Simulation summary

Calculations on monoclinic dibarium trisilicate (No. 4) with r2SCAN + SOC yield a r2SCAN gap with the coupling of 5.20 eV.
As measured, AsS (α-realgar, P21/c) has a band gap of 2.4 eV. With r2SCAN + SOC, we obtain for orthorhombic arsenic monosulfide (No. 60) a r2SCAN gap with the coupling of 0.76 eV.
With r2SCAN + SOC, we obtain for monoclinic LaCO (No. 12) a r2SCAN gap with the coupling of 3.40 eV.
With r2SCAN + SOC, we obtain for hexagonal La2Ti3O9 (No. 176) a r2SCAN gap with the coupling of 4.37 eV.
Calculations on monoclinic AsIO5 (No. 9) with r2SCAN + SOC yield a r2SCAN gap with the coupling of 3.00 eV.